Simulation summary

a-O₇₅W₂₅ was studied in r²SCAN+rVV10 (remark: a learned potential made the glass; the cells have voids), where its compressional wave velocity equals 2.23 km s⁻¹ and its shear-wave velocity V_S equals 1.32 km s⁻¹.